[MACE-MPA-0 (machine-learned potential)] Sc3TlO [Pm-3m]: vL (polycrystal) = 5.130 km/s, transverse wave speed cT in a polycrystalline solid = 2.950 km/s, Debye characteristic temperature from elastic data = 372.3 K
[MACE-MPA-0 (machine-learned potential)] cubic LuCu₇O₁₂ [#204]: vL (polycrystal) = 6.132 km/s, transverse wave speed cT in a polycrystalline solid = 2.930 km/s, Debye characteristic temperature from elastic data = 458.3 K
[PET-OMAD-S (machine-learned potential)] Cu6GeWSe8 [F-43m]: vL (polycrystal) = 3.558 km/s, transverse wave speed cT in a polycrystalline solid = 1.740 km/s, Debye characteristic temperature from elastic data = 210.8 K
[PET-OMat-S (machine-learned potential)] cubic Sc₃FeN [#221]: vL (polycrystal) = 6.559 km/s, transverse wave speed cT in a polycrystalline solid = 3.852 km/s, Debye characteristic temperature from elastic data = 496.3 K
[PBEsol] cubic VMoIr₆ [#225]: vL (polycrystal) = 5.941 km/s, transverse wave speed cT in a polycrystalline solid = 3.510 km/s, Debye characteristic temperature from elastic data = 480.6 K
[PBEsol] triclinic Sr₄MgZnAl₂In₄ [#1]: vL (polycrystal) = 3.965 km/s, transverse wave speed cT in a polycrystalline solid = 2.356 km/s, Debye characteristic temperature from elastic data = 258.9 K
[PBEsol] Ba2Sc2Ag2Te5Se [Amm2]: vL (polycrystal) = 3.498 km/s, transverse wave speed cT in a polycrystalline solid = 1.964 km/s, Debye characteristic temperature from elastic data = 213.4 K
[PET-OMAD-S (machine-learned potential)] cubic CaTiIrGa [#216]: vL (polycrystal) = 4.327 km/s, transverse wave speed cT in a polycrystalline solid = 1.947 km/s, Debye characteristic temperature from elastic data = 257.6 K